| formula | symmetry | method | calculated band gap [eV] | experiment |
|---|---|---|---|---|
| BC<sub>2</sub>Mo<sub>6</sub> | P-31m | DFT (r2SCAN) | 0.00 | - |
| rhombohedral perovskite GaLaO<sub>3</sub> | - | HSE06@PBE | 5.34 | GaLaO3 (orthorhombic perovskite, Pnma): band gap = 4.4 eV |